Computed values

We ran r²SCAN on MgCu2 Laves phase and found that its volume of the unit cell is 336.7 Å³ and its number of atoms in the cell is 24.
We ran PBE on skutterudite LaCo4Sb12 and found that its cell volume (34 atoms) is 782.3 Å³ and its volume per atom is 23.01 Å³.